DFT results

C₁₄H₁₄Sn [No. 2] was studied in r2SCAN+rVV10, where its computed lowest direct bandgap including spin-orbit interaction equals 2.94 eV. Zr2MgIn [Pmmm] (on the lattice of Zr2ZnIn) was studied in DFT-r2SCAN, where its electron-phonon coupling parameter equals 0.377 and its electronic MFP λ_e (T = 300 K) equals 6.709 nm. Within DFT-r2SCAN, Li₃AlN₂ (lithium aluminum nitride) [No. 206] is found to have a B/G ratio of 1.02, a longitudinal sound velocity v_L of 10.4 km/s, a shear sound velocity of 6.76 km/s, a mean acoustic wave velocity of 7.41 km/s, a Debye temperature θ_D of 1071 K and a minimal lattice thermal conductivity (k_min) of 3.1 W/mK. MnPtZn [No. 189] was studied in DFT-r2SCAN, where its Drude plasma frequency equals 3.36 eV, its root-mean-square Fermi velocity equals 3.84 ×10⁵ m/s, its product of electrical resistivity ρ and carrier mean free path λ equals 18.5 ×10⁻¹⁶ Ω m², its ħω_p,min equals 2.78 eV, its largest intraband plasma frequency equals 3.62 eV and its electrical resistivity times electron mean free path (ρ·λ) for transport along the best axis equals 15.9 ×10⁻¹⁶ Ω m².